Simulation summary

RPBE run on Co5 Fe1 [Cmmm], (131) surface finished: adsorption energy of intact N2 (RPBE) = -0.09 eV
RPBE run on Al1 Ge2 La2 [C2/c], (20-1) surface finished: adsorption energy of intact N2 (RPBE) = -0.41 eV
RPBE run on Ni2 Si1 Sr1 [Pmmn], (100) surface finished: adsorption energy of intact N2 (RPBE) = -0.45 eV